[r2SCAN] Ni2RhSn4 [R-3m]: E_above_hull = 52 meV atom⁻¹, cohesive energy per atom = 4.21 eV per atom, DOS at EF = 0.37 per eV per atom, bare linear specific-heat coefficient γb = 6.02 mJ/(mol K²), calculated density = 8.76 g/cm³, formation enthalpy with spin-orbit coupling = -0.239 eV per atom
[PBEsol] BaAgP [P63/mmc]: frequency of the lowest Γ-point optical mode (negative values denote imaginary frequencies) = 70.79 cm^-1, αV/3 (300 K) = 14.31 10⁻⁶/K, linear thermal expansion coefficient perpendicular to the c axis at room temperature = 12.55 10⁻⁶/K, linear thermal expansion coefficient parallel to the c axis at room temperature = 17.81 10⁻⁶/K, heat-capacity-weighted average of the mode Grüneisen parameters at room temperature = 1.556, constant-pressure heat capacity (Cp) at room temperature = 73.17 J/(mol K)
[r2SCAN] NbMnP [P21/m]: E_above_hull = 19 meV atom⁻¹, cohesive energy per atom = 5.19 eV per atom, DOS at EF = 0.45 per eV per atom, bare linear specific-heat coefficient γb = 3.21 mJ/(mol K²), calculated density = 7.33 g/cm³
[r2SCAN] Y2Cu2Se [R-3m]: E_above_hull = 18 meV atom⁻¹, cohesive energy per atom = 4.66 eV per atom, DOS at EF = 0.56 per eV per atom, bare linear specific-heat coefficient γb = 6.55 mJ/(mol K²), calculated density = 6.04 g/cm³
[r2SCAN] Ca2BiSbO6 [R3]: vibrational entropy S_vib at T = 50 K = 17 J/(mol K), vibrational entropy S_vib at T = 100 K = 58 J/(mol K), vibrational entropy S_vib at T = 200 K = 147 J/(mol K), vibrational entropy S_vib at T = 298 K = 221 J/(mol K), vibrational entropy S_vib at T = 600 K = 376 J/(mol K), vibrational entropy S_vib at T = 1000 K = 499 J/(mol K)
[PBEsol+DMFT] ZnNi2Ga [Fm-3m]: Sommerfeld coefficient γ = 5.616 mJ/(mol K²)
[r2SCAN] TaNb14Mo [P4/mmm]: E_above_hull = 12 meV atom⁻¹, cohesive energy per atom = 6.49 eV per atom, DOS at EF = 1.31 per eV per atom, bare linear specific-heat coefficient γb = 49.6 mJ/(mol K²), calculated density = 9.17 g/cm³, formation enthalpy with spin-orbit coupling = -0.014 eV per atom
[r2SCAN] Ag2In2GeO6 [C2/m]: vibrational entropy S_vib at T = 50 K = 33 J/(mol K), vibrational entropy S_vib at T = 100 K = 84 J/(mol K), vibrational entropy S_vib at T = 200 K = 178 J/(mol K), vibrational entropy S_vib at T = 298 K = 256 J/(mol K), vibrational entropy S_vib at T = 600 K = 425 J/(mol K), vibrational entropy S_vib at T = 1000 K = 559 J/(mol K)
[PBEsol+DMFT] Pd3Cu2 [R-3m]: Sommerfeld coefficient γ = 14.670 mJ/(mol K²)
[r2SCAN+rVV10] monoclinic TaS3: E_above_hull = 0.0 meV atom⁻¹, cohesive energy per atom = 5.36 eV per atom, DOS at EF = 0.10 per eV per atom, bare linear specific-heat coefficient γb = 0.92 mJ/(mol K²), calculated density = 6.14 g/cm³, formation enthalpy with spin-orbit coupling = -0.959 eV per atom; vs lab value: density 6.2 g/cm³ (monoclinic, X-ray diffraction)
[PBEsol+DMFT] VSe2 [P-3m1]: Sommerfeld coefficient γ = 9.561 mJ/(mol K²)
[r2SCAN] BaLa2F8 [C2/m]: vibrational entropy S_vib at T = 50 K = 34 J/(mol K), vibrational entropy S_vib at T = 100 K = 102 J/(mol K), vibrational entropy S_vib at T = 200 K = 230 J/(mol K), vibrational entropy S_vib at T = 298 K = 323 J/(mol K), vibrational entropy S_vib at T = 600 K = 505 J/(mol K), vibrational entropy S_vib at T = 1000 K = 642 J/(mol K)
[PBEsol+DMFT] tetragonal rutile VO2: Sommerfeld coefficient γ = 17.748 mJ/(mol K²)
[r2SCAN] CaMg2BiAs [P3m1]: frequency of the lowest Γ-point optical mode (negative values denote imaginary frequencies) = 83.95 cm^-1, αV/3 (300 K) = 14.27 10⁻⁶/K, linear thermal expansion coefficient perpendicular to the c axis at room temperature = 12.92 10⁻⁶/K, linear thermal expansion coefficient parallel to the c axis at room temperature = 16.97 10⁻⁶/K, heat-capacity-weighted average of the mode Grüneisen parameters at room temperature = 1.333, constant-pressure heat capacity (Cp) at room temperature = 119.70 J/(mol K)
[r2SCAN] Ti2Fe4GaAl [P4/mmm]: E_above_hull = 88 meV atom⁻¹, cohesive energy per atom = 4.53 eV per atom, DOS at EF = 0.61 per eV per atom, bare linear specific-heat coefficient γb = 11.60 mJ/(mol K²), calculated density = 6.98 g/cm³
[r2SCAN] Sr2CaLa [P4mm]: E_above_hull = 80 meV atom⁻¹, cohesive energy per atom = 2.33 eV per atom, DOS at EF = 0.77 per eV per atom, bare linear specific-heat coefficient γb = 7.28 mJ/(mol K²), calculated density = 3.04 g/cm³
[r2SCAN, harmonic] Fe4CoAl2 [R-3m]: vib. entropy (298 K, r2SCAN) = 172.9 J/(mol K), r2SCAN maximum zone-center phonon frequency without the nonanalytic correction = 345 cm^-1, r2SCAN most negative phonon frequency (0 if no imaginary modes) = 0 cm^-1, minimum optical phonon frequency at q = 0 (r2SCAN, imaginary given as negative) = 167 cm^-1, mode-averaged phonon frequency ω_avg from the r2SCAN meta-GGA = 236 cm^-1, DFT-r2SCAN zero point energy = 43.9 meV atom⁻¹
[PBEsol] AlB2N3 [Imm2]: frequency of the lowest Γ-point optical mode (negative values denote imaginary frequencies) = 349.4 cm^-1, αV/3 (300 K) = 2.504 10⁻⁶/K, heat-capacity-weighted average of the mode Grüneisen parameters at room temperature = 0.877, constant-pressure heat capacity (Cp) at room temperature = 67.74 J/(mol K), entropy at 298.15 K = 36.420 J/(mol K)
[PBEsol, harmonic] Sr2BiVO6 [Cmc21]: upper bound over lower bound of the lowest phononic bandgap from DFT-PBEsol (taken as 1 without a gap) = 1.08, zero-point vibrational energy calculated with PBEsol = 58.1 meV atom⁻¹, harmonic lattice entropy at 298 K from PBEsol phonons = 251 J/(mol K)
[PBEsol] PdIn [Pm-3m]: αV/3 (300 K) = 17.20 10⁻⁶/K, heat-capacity-weighted average of the mode Grüneisen parameters at room temperature = 2.992, constant-pressure heat capacity (Cp) at room temperature = 51.42 J/(mol K), entropy at 298.15 K = 88.02 J/(mol K)
[r2SCAN] V6RhAu [Pm-3]: E_above_hull = 24 meV atom⁻¹, cohesive energy per atom = 4.83 eV per atom, DOS at EF = 1.05 per eV per atom, bare linear specific-heat coefficient γb = 19.76 mJ/(mol K²), calculated density = 9.06 g/cm³, formation enthalpy with spin-orbit coupling = -0.239 eV per atom
[r2SCAN] In-doped CuAl (In on 2/10 Al sites): volume change on formation from the elements = -2.42 %, formation energy relative to the pure elements = -0.186 eV/atom, energy relative to competing phases = 0.027 eV/atom
[r2SCAN] FeTi3S6 [P-31c]: vibrational entropy S_vib at T = 50 K = 20 J/(mol K), vibrational entropy S_vib at T = 100 K = 74 J/(mol K), vibrational entropy S_vib at T = 200 K = 186 J/(mol K), vibrational entropy S_vib at T = 298 K = 271 J/(mol K), vibrational entropy S_vib at T = 600 K = 436 J/(mol K), vibrational entropy S_vib at T = 1000 K = 561 J/(mol K)
[r2SCAN] Y4Co2Pd [Cm]: E_above_hull = 102 meV atom⁻¹, cohesive energy per atom = 4.52 eV per atom, DOS at EF = 0.69 per eV per atom, bare linear specific-heat coefficient γb = 11.34 mJ/(mol K²), calculated density = 5.83 g/cm³